{"compound": "HgAg5Ti", "space_group": "#11", "method": "r²SCAN", "volume of the unit cell [Å³]": 249.1, "number of formula units Z": 2, "volume per atom [Å³]": 17.79}
{"compound": "RuMo2W3", "space_group": "#123", "method": "optB88-vdW", "volume of the unit cell [Å³]": 94.35, "number of atoms in the cell": 6}